Q: What does PBE give for Ag2O (Pmmm)?
A: The unit cell volume is 89.88 Å³, the number of atoms in the cell is 6 and the volume per atom is 14.98 Å³.

Q: What does r2SCAN give for CuPtNi₂Al₂ (Amm2, #38)?
A: The unit cell volume (12 atoms) is 149.6 Å³.

Q: What does PBEsol give for HfTiNS (R3m, #160)?
A: The unit cell volume (hexagonal axes, 12 atoms) is 155.0 Å³.

Q: What does r2SCAN give for trimanganese carbide (Pnma, #62)?
A: The unit cell volume (Z = 4) is 143.0 Å³.

Q: What does PET-OMAD-S (machine-learned potential) give for BaAlSi (P6̄m2, #187)?
A: The unit cell volume is 80.62 Å³ and the number of formula units Z is 1.

Task: estimate the r2SCAN result for CaRhIrAl₂ (P4/nmm, #129).
Answer: unit cell volume (10 atoms) 179.9 Å³

Task: estimate the PBEsol result for Sc₂H₂O₂SeS (Pm, #6).
Answer: unit cell volume (8 atoms) 118.5 Å³

Task: estimate the PET-OMAD-S+D3(BJ) (machine-learned potential) result for ZrPtS₄ (C2/m, #12).
Answer: unit cell volume (Z = 2) 223.5 Å³